PET-OMat-S (machine-learned potential) predicts that K2HgSiSe4 [I-42m] has a lowest q = 0 optical phonon frequency ν_opt (minus sign if imaginary) of 35.40 1/cm.

r²SCAN gives MgBe2SeS2 [Cc, No. 9] (uniaxially strained by -1.2% along [001]) a lowest q = 0 optical phonon frequency ν_opt (minus sign if imaginary) of 94.37 1/cm.